HSE12s+SOC gives B19 TiPt [Pmma] (+4.5% uniaxial strain along [001]) a DOS near E_F (about ±0.2 eV) of 0.701 states/eV per atom, an average Fermi velocity of 4.110 10⁵ m/s, an E_strained − E_unstrained of 24.80 meV atom⁻¹ and an applied uniaxial stress (σ > 0 for tension) of 10.97 GPa.